{"formula": "Sc6Ga5Sb", "sg": "Cmmm, No. 65", "xc": "r²SCAN", "electrons per atom (filled shells, Sc 3d)": 1.9, "band centre from the Fermi level (filled shells, Sc 3d) [eV]": -1.80, "electrons per atom (filled shells, Ga 4s)": 1.2, "band centre from the Fermi level (filled shells, Ga 4s) [eV]": -6.53, "electrons per atom (filled shells, Ga 4p)": 2.4, "band centre from the Fermi level (filled shells, Ga 4p) [eV]": -2.68}
{"formula": "MnIr2Ga4", "sg": "R-3m", "xc": "r²SCAN", "electrons per atom (filled shells, Mn 3d)": 5.6, "band centre from the Fermi level (filled shells, Mn 3d) [eV]": -3.17, "electrons per atom (filled shells, Ir 5d)": 8.1, "band centre from the Fermi level (filled shells, Ir 5d) [eV]": -3.21, "electrons per atom (filled shells, Ga 4s)": 1.0, "band centre from the Fermi level (filled shells, Ga 4s) [eV]": -7.56}